Simulation summary

- CuAl5 in P4/mmm: r2SCAN meta-GGA 3d-projected electron count per Cu site in the occupied bands 9.7, Cu 3d-band center vs. EF (occupied states) -4.16 eV, 3p-projected electron count per Al site in the occupied bands 2.2, Al 3p-band center vs. EF (occupied states) -4.53 eV
- Ca3Cu3Zn in No. 12: r2SCAN meta-GGA 3d-projected electron count per Cu site in the occupied bands 9.9, Cu 3d-band center vs. EF (occupied states) -3.06 eV, 3d-projected electron count per Zn site in the occupied bands 10, Zn 3d-band center vs. EF (occupied states) -7.44 eV